First-principles data

[PBE+D3(BJ)] TiReS3Se in P3m1: cell volume = 110.5 Å³, number of formula units Z = 1
[r2SCAN] NiRh2Pt5 in Fmmm: volume of the conventional unit cell = 465.0 Å³, number of atoms in the cell = 32
[PBEsol] trigonal mercuric telluride in P3_221: volume of the conventional unit cell = 179.6 Å³, number of formula units Z = 3
[r2SCAN+rVV10] orthorhombic CsMgH3: unit cell volume = 506.7 Å³, number of atoms in the cell = 30
[r2SCAN] MgZnSn in F-43m: unit cell volume = 259.3 Å³, number of atoms in the cell = 12, volume per atom = 21.61 Å³
[PET-OMat-S+D3(BJ) (machine-learned potential)] orthorhombic SZO in Imma: cell volume V (20 atoms) = 278.6 Å³
[LAK] HfS in I41md: unit cell volume (Z = 4) = 139.8 Å³
[rigid-ion Morse (force field)] orthorhombic strontium stannate in Imma: volume of the unit cell = 267.6 Å³, number of atoms in the cell = 20